Computed values

cubic intermetallic Li$_{2}$AgBi (F$\bar{4}$3m, no. 216) by DFT (r2SCAN) -> cell volume V (Z = 4) 313.3 Å³, volume per atom 19.58 Å³
tetragonal AgCuSc$_{2}$Se$_{4}$ (silver copper scandium selenide) (I$\bar{4}$2m, no. 121) by PET-MAD-S 1.6+D3(BJ) (machine-learned potential) -> cell volume V 405.5 Å³, number of atoms in the cell 16, volume per atom 25.35 Å³
L12 CrPt$_{3}$ (Pm$\bar{3}$m, no. 221) by RPBE -> cell volume V (Z = 1) 61.20 Å³
monoclinic Y(CN$_{2}$)I (P2$_{1}$/m, no. 11) by r2SCAN+rVV10 -> cell volume V 191.5 Å³, number of atoms in the cell 10
cubic AlCNi$_{3}$ (Pm$\bar{3}$m, no. 221) by DFT (PBE) -> cell volume V 53.66 Å³, number of atoms in the cell 5
MgO (magnesium oxide) by DFT (r2SCAN) -> cell volume V (8 atoms) 73.82 Å³
rhombohedral Cd$_{5}$Hg$_{2}$S$_{6}$Se (R3m, no. 160) by DFT (PBEsol) -> cell volume V (hexagonal axes, Z = 3) 1070 Å³
cubic intermetallic NiV$_{2}$ (Fm$\bar{3}$m, no. 225) by RPBE -> cell volume V 178.6 Å³, number of atoms in the cell 12